First-principles data

## Sc3Pt4Ga4 (Immm)
r²SCAN results
D(E_F): 0.59 per eV per atom

## Sc3CoC4 on 4H-SiC(000-1)
r²SCAN with HSE06 band edges results
remark: this method failed its lab check
electron injection barrier: 0.90 eV
hole injection barrier: 2.24 eV